| compound | space group | theory | remark | result |
|---|---|---|---|---|
| ScTeS | C2/m, monoclinic | r²SCAN | - | total magnetization 0.00 μB per formula unit |
| Ta$_{2}$W | Fd$\bar{3}$m, cubic | GGA-PBE | - | net moment 0.00 μB/formula unit |
| MnPd$_{2}$Cu$_{5}$ | Pbam, orthorhombic | r²SCAN | - | net magnetic moment 0.00 μB/formula unit |
| GaAlS$_{3}$ | Cc, monoclinic | r²SCAN | - | magnetic moment 0.00 μB/formula unit |
| V$_{2}$FeH$_{2}$ | I4/mmm, tetragonal | r²SCAN | - | net moment per formula unit 0.00 μB |
| PbFe$_{2}$HfO$_{6}$ | R32, rhombohedral | DFT-LDA | another spin order may be lower | net moment 7.19 μB/formula unit |
| Ba$_{4}$Y$_{3}$AgAl$_{4}$O$_{15}$ | P6$_{3}$mc, hexagonal | r²SCAN | - | magnetic moment 0.00 μB per formula unit |
| CeCd | P4/mmm, tetragonal | r²SCAN | - | total magnetization 0.00 μB per formula unit |